DFT results

Compound, Symmetry, System, Functional, Mean atomic volume [A^3/atom]
monoclinic AgBiCuK₄Sb, "Cm, No. 8", uniaxial strain ε = +1% along [001], PET-OMAD-S (machine-learned potential), 33
cubic AgS₂, "Pa3̄, No. 205", -, r2SCAN, 20
YScAu2Ge2, P3m1, +0.8% biaxial strain in the (0001) plane, HSE06, 20
Ni3PdTe8, C2/m, -, r²SCAN+rVV10, 24
rhombohedral BeHg₂Te₄Zn, "R3m, No. 160", -, HSE06, 30
rhombohedral As₂Ba₄BrI, "R3̄m, No. 166", -, SevenNet-0 (machine-learned potential), 41
orthorhombic PbSSe₂Sn₃Te, "Pmm2, No. 25", -, PET-OMat-S (machine-learned potential), 29
tetragonal HgMgSe₄Zn₂, "I4̄, No. 82", -, r2SCAN, 25